CoAuSe2 [P63/mmc, no. 194]
functional: r²SCAN
distance between the nearest cobalt and selenium atoms: 2.37 Å
distance between the nearest gold and selenium atoms: 2.43 Å

AgPdRhO4 [Imma, no. 74], at a temperature of 300 K
functional: r²SCAN
cutoff frequency for 50% of the phonon heat transport in 100 nm grains: 161 cm-1
cutoff frequency for 90% of the phonon heat transport in 100 nm grains: 315 cm-1

O-Si-N glass (36.4 at.% Si and 18.2 at.% N, balance O), Ge substitutional on Si (GeSi), averaged over sites
functional: HSE
remark: this method missed its lab check in oxides; a learned potential made the glass; HSE06 spreads holes too much in silica; often inside a band
vertical trap level above the valence band edge for q = -1 → -2: 5.68 eV
vertical transition level (-1 → -2), depth below the conduction band minimum: -0.14 eV

magnesite (MgCO3)
functional: r²SCAN
static dielectric constant ε_0: 6.5
experimental value: static permittivity 8.1 (291 K, at 0.2 MHz)

Sr3Sn4Sb(100) slab [I4/mcm, no. 140]
functional: r²SCAN+rVV10
specific surface energy: 0.74 J m⁻²

Ba3FeSbO7 [I4mm]
functional: r²SCAN+U
Bader volume averaged over Ba sites: 22.9 Å3
Bader volume averaged over Fe sites: 8.1 Å3
Bader volume averaged over Sb sites: 8.8 Å3
Bader volume averaged over O sites: 13.7 Å3

CdBe2S2Se [C222, no. 21]
functional: GGA-PBEsol
lowest q = 0 optical phonon frequency ν_opt (minus sign if imaginary): 38.66 cm-1
average high-frequency dielectric constant: 8.126
n_avg (long-wavelength limit, mean over directions): 2.851

ordered Hf0.5Zr0.5TiAs [I4mm, no. 107], P = 5 GPa
functional: r²SCAN
remark: without LO-TO splitting
highest Γ-point phonon frequency: 374 cm-1

CoPd2 [Cmcm, no. 63], moments aligned ↑↑↓↓
functional: OFR2
total magnetic moment per atom: 0.00 μB/atom

K2GeOS2 [C2/m]
functional: r²SCAN+rVV10
Bader volume averaged over K sites: 21.9 Å3
Bader volume averaged over Ge sites: 11.3 Å3
Bader volume averaged over O sites: 19.9 Å3
Bader volume averaged over S sites: 36.6 Å3

RbNpVO6 [C2]
functional: r²SCAN
formation energy from the elements: -2.74 eV/atom

Ba3ZnON2 [P4/mmm, no. 123], C substitutional on O (CO), growth conditions most conducive to defect formation
functional: r²SCAN with HSE06 band edges
remark: further charges may be stable
E_f(q = 0, E_F = E_VBM): 4.50 eV
E_f(q = -1, E_F = E_VBM): 5.09 eV
E_f(q = -2, E_F = E_VBM): 6.40 eV

Cs2Ac2ZrSe6 [C2/m, no. 12], Ac-site vacancy (VAc)
functional: HSE
(+3/+1) defect level above the top of the valence band: 0.67 eV
(+3/+1) defect level below the bottom of the conduction band: 2.01 eV
(+1/-1) defect level above the top of the valence band: 1.10 eV
(+1/-1) defect level below the bottom of the conduction band: 1.58 eV
(-1/-3) defect level above the top of the valence band: 1.57 eV
(-1/-3) defect level below the bottom of the conduction band: 1.11 eV

Ca2YS3 [P-3m1, no. 164]
functional: HISS
computed band gap: 0.00 eV

TlSb [C2/m, no. 12]
functional: r²SCAN+rVV10
ρλ product along the least favorable axis: 39.4 ×10⁻¹⁶ Ω m²

CaBi2PdO6 [R3, no. 146]
functional: r²SCAN
remark: signs depend on the cell's orientation
e11 component of the piezoelectric stress tensor: -2.08 C m⁻²
e14 component of the piezoelectric stress tensor: -1.42 C m⁻²
e15 component of the piezoelectric stress tensor: -2.35 C m⁻²
e22 component of the piezoelectric stress tensor: -2.14 C m⁻²
e31 component of the piezoelectric stress tensor: -2.08 C m⁻²
e33 component of the piezoelectric stress tensor: -1.82 C m⁻²

NaAgZn2Br6 [C2/c, no. 15]
functional: r²SCAN+rVV10
E_above_hull: 21 meV/atom
cohesive energy E_c: 2.69 eV/atom
ρ: 4.44 g cm⁻³

Ti6Ni17Ge4Si3 [I4/mmm, no. 139]
functional: r²SCAN
mean atomic volume: 12.1 Å³/atom

Ca2AgSb [P4/mmm]
functional: r²SCAN+rVV10
plasma energy: 2.92 eV
root-mean-square Fermi velocity: 5.72 ×10⁵ m/s
resistivity–mean free path product (ρλ): 35.8 ×10⁻¹⁶ Ω m²
lowest plasma frequency ω_p: 2.63 eV
plasma frequency along the direction where it is highest: 3.43 eV
best-axis ρλ: 26.6 ×10⁻¹⁶ Ω m²

BaSrPtGe [R3m, no. 160]
functional: r²SCAN+rVV10
R(450 nm): 31 %
R(550 nm): 45 %
R(633 nm): 55 %
R(650 nm): 56 %

perovskite LaInO3, -0.75% strain applied along the [100] axis
functional: GGA-PBEsol
lowest q = 0 optical phonon frequency ν_opt (minus sign if imaginary): 66.63 cm-1
average high-frequency dielectric constant: 4.943
n_avg (long-wavelength limit, mean over directions): 2.223

RhAg3Zn4 [P4/mmm, no. 123]
functional: r²SCAN
unscreened Drude ħω_p: 6.91 eV
lowest bare plasma energy over all polarisations: 6.01 eV
lowest plasmon energy ħω_pl: 11.29 eV
quasi-static Q_LSPR (−ε_1/ε_2) at 633 nm: 1.5
α_s (opaque sample): 25 %
T_lum (film thickness 10 nm): 38 %

ordered In0.2Al0.8Sb [Imm2, no. 44]
functional: r²SCAN+rVV10
C11: 100 GPa
C12: 23.1 GPa
C13: 40.8 GPa
C22: 101 GPa
C23: 41.0 GPa
C33: 82.1 GPa

Ca5Pd6Si6 [Im-3m, no. 229]
functional: r²SCAN
Pd 4d electron count per atom (filled states): 9.4
palladium 4d band centre (filled states only, Fermi level at zero): -3.76 eV
Si 3p electron count per atom (filled states): 3.3
silicon 3p band centre (filled states only, Fermi level at zero): -3.02 eV